First-principles data

BaGa2Ge2O8 [P21/c], Mg on Ga's site, site 4e at 0.43 0.08 0.73 / r²SCAN with HSE06 band edges (remark: further charges may be stable) / acceptor level (0/-) above Ev 2.06 eV / acceptor level (0/-) below Ec 3.26 eV
SrAuLiSi2 [I-4m2] / r²SCAN+SOC / calculated band gap Eg 0.00 eV
CuVS₂ [R3m] / r2SCAN / energy above hull (E_hull) 104 meV/atom / cohesive energy per atom 4.44 eV/atom / crystallographic density Dx 4.82 g/cm^3
Sc₂Ru₂Si₂C [C2/m] / r2SCAN / reflectivity (450 nm) 45 % / reflectivity (550 nm) 49 % / reflectivity (633 nm) 48 % / reflectivity (650 nm) 48 %